Computed values

Crystal	Symmetry	Method	Remark	Result
C14 TiFe2	-	PBE	doubtful	volume of the conventional unit cell 152.4 Å³; number of atoms in the cell 12
Sc2Zr3N4	P-3m1	r2SCAN	-	unit cell volume 118.6 Å³; number of atoms in the cell 9; volume per atom 13.18 Å³
Zn2(TeO3)F2	Pnma	r2SCAN	-	unit cell volume (32 atoms) 397.4 Å³
Si3C	P-4m2	PET-OMat-S (machine-learned potential)	-	cell volume V (Z = 1) 59.57 Å³